Simulation summary

Al6 Cu2 La1 Y1 [Amm2], lattice fixed to that of LaYCu2In6
functional: DFT (r2SCAN)
remark: without LO-TO splitting
highest phonon wavenumber at q = 0 (without LO–TO splitting): 234 cm⁻¹

CrV2MoO6 [R3]
functional: r2SCAN+U
remark: without LO-TO splitting
highest phonon wavenumber at q = 0 (without LO–TO splitting): 656 cm⁻¹

As2 C1 Ca1 [R-3m]
functional: DFT (LDA)
remark: without LO-TO splitting
highest phonon wavenumber at q = 0 (without LO–TO splitting): 1122 cm⁻¹

Heusler ScCu2In [Fm-3m], -2% biaxial strain in the (001) plane
functional: DFT-PBEsol
remark: without LO-TO splitting
highest phonon wavenumber at q = 0 (without LO–TO splitting): 247 cm⁻¹

Al3 N4 Sc1 [R3m], -0.75% (0001) biaxial strain
functional: DFT-PBEsol
remark: without LO-TO splitting
highest phonon wavenumber at q = 0 (without LO–TO splitting): 812 cm⁻¹

In1 Lu2 O6 Sn3 [C2/m], -2% (010) biaxial strain
functional: SevenNet-l3i5 (machine-learned potential)
remark: without LO-TO splitting
highest phonon wavenumber at q = 0 (without LO–TO splitting): 498 cm⁻¹

Ca2Mg2CuP3 [P63/mmc]
functional: DFT (r2SCAN)
remark: without LO-TO splitting
highest phonon wavenumber at q = 0 (without LO–TO splitting): 364 cm⁻¹

Mo2 O12 P3 Sr1 [P-1]
functional: r2SCAN+U
remark: without LO-TO splitting
highest phonon wavenumber at q = 0 (without LO–TO splitting): 1192 cm⁻¹

Mg4ZnSn [P4/mmm]
functional: PET-OMAD-S (machine-learned potential)
remark: without LO-TO splitting
highest phonon wavenumber at q = 0 (without LO–TO splitting): 240 cm⁻¹

Cl6 Cs1 Pb1 Tl1 [P312]
functional: DFT (LDA)
remark: doubtful: it relaxed to a cell whose proportions differ from the given one's by over 8%; without LO-TO splitting
highest phonon wavenumber at q = 0 (without LO–TO splitting): 246 cm⁻¹

stannite Cu2ZnSiTe4, +2.4% (100) biaxial strain
functional: DFT-PBEsol
remark: without LO-TO splitting
highest phonon wavenumber at q = 0 (without LO–TO splitting): 338 cm⁻¹

Zr3C2 [R3m]
functional: DFT-PBEsol
remark: without LO-TO splitting
highest phonon wavenumber at q = 0 (without LO–TO splitting): 593 cm⁻¹

P1 Rb1 Zn1 [P-6m2]
functional: DFT (LDA)
remark: without LO-TO splitting
highest phonon wavenumber at q = 0 (without LO–TO splitting): 334 cm⁻¹

α-VO(TeO3) [P2_1/c]
functional: r2SCAN+U
remark: without LO-TO splitting
highest phonon wavenumber at q = 0 (without LO–TO splitting): 820 cm⁻¹

Co4 Cu1 Nb3 [I4/mmm]
functional: DFT (r2SCAN)
remark: without LO-TO splitting
highest phonon wavenumber at q = 0 (without LO–TO splitting): 276 cm⁻¹

Ag1 As1 Se1 [P-3m1]
functional: PET-MAD-S 1.6 (machine-learned potential)
remark: without LO-TO splitting
highest phonon wavenumber at q = 0 (without LO–TO splitting): 267 cm⁻¹

Mg1 Ni1 Sc2 [P4/mmm]
functional: PET-OMat-S (machine-learned potential)
remark: without LO-TO splitting
highest phonon wavenumber at q = 0 (without LO–TO splitting): 238 cm⁻¹

C1 Ga2 Ti6 [P4/mmm]
functional: MACE-MPA-0 (machine-learned potential)
remark: without LO-TO splitting
highest phonon wavenumber at q = 0 (without LO–TO splitting): 523 cm⁻¹

Ag1 In2 Na1 S4 [I-4]
functional: DFT-PBEsol
remark: without LO-TO splitting
highest phonon wavenumber at q = 0 (without LO–TO splitting): 318 cm⁻¹

Al3 Co4 Ta1 [I4/mmm]
functional: SevenNet-l3i5 (machine-learned potential)
remark: without LO-TO splitting
highest phonon wavenumber at q = 0 (without LO–TO splitting): 322 cm⁻¹

Ba2 Mn1 O6 Te1 [Fm-3m], +1.5% (001) biaxial strain
functional: hybrid DFT (HSE06)
remark: not the ground state; without LO-TO splitting
highest phonon wavenumber at q = 0 (without LO–TO splitting): 709 cm⁻¹

germanium difluoride [P2_12_12_1]
functional: rVV10
remark: without LO-TO splitting
highest phonon wavenumber at q = 0 (without LO–TO splitting): 473 cm⁻¹

Co5 Ir1 Ta1 Ti1 [Pmm2]
functional: PET-OMat-S (machine-learned potential)
remark: without LO-TO splitting
highest phonon wavenumber at q = 0 (without LO–TO splitting): 270 cm⁻¹

chromium diarsenide [C2/m], +4.5% uniaxial deformation along [001], cell otherwise fixed
functional: DFT-PBEsol
remark: without LO-TO splitting
highest phonon wavenumber at q = 0 (without LO–TO splitting): 342 cm⁻¹

Hf1 Pd1 Zn2 [F-43m]
functional: hybrid DFT (HSE06)
remark: without LO-TO splitting
highest phonon wavenumber at q = 0 (without LO–TO splitting): 182 cm⁻¹

Ba2 Ca1 Pb1 Te4 [P2/m]
functional: DFT-PBEsol
remark: without LO-TO splitting
highest phonon wavenumber at q = 0 (without LO–TO splitting): 166 cm⁻¹

FeRhAu [P4/nmm]
functional: MACE-MPA-0 (machine-learned potential)
remark: without LO-TO splitting
highest phonon wavenumber at q = 0 (without LO–TO splitting): 215 cm⁻¹

Ba2 Mg1 O3 [C2/c]
functional: DFT (r2SCAN)
remark: without LO-TO splitting
highest phonon wavenumber at q = 0 (without LO–TO splitting): 667 cm⁻¹

Ca1 Ni2 O5 [Pmmn]
functional: r2SCAN+U
remark: without LO-TO splitting
highest phonon wavenumber at q = 0 (without LO–TO splitting): 837 cm⁻¹

AuCuHgGeS4 [I-4]
functional: PET-OMAD-S (machine-learned potential)
remark: without LO-TO splitting
highest phonon wavenumber at q = 0 (without LO–TO splitting): 344 cm⁻¹

VFe2Al [Fm-3m], +1% biaxial strain in the (001) plane, other dimensions held
functional: DFT-PBEsol
remark: without LO-TO splitting
highest phonon wavenumber at q = 0 (without LO–TO splitting): 382 cm⁻¹

W2IrNi [Pmm2], -1.5% uniaxial strain along [100]
functional: DFT-PBEsol
remark: without LO-TO splitting
highest phonon wavenumber at q = 0 (without LO–TO splitting): 230 cm⁻¹